Simulation summary

Formula & Symmetry & Functional & Remark & Total spin moment per formula unit [μB] \\
\hline
AuNi5 & No. 65 & hybrid DFT (HSE06) & doubtful: the cell isn't fully relaxed & 4.64 \\
ZrTi2NbVN5 & No. 160 & DFT (r2SCAN) & - & 0.00 \\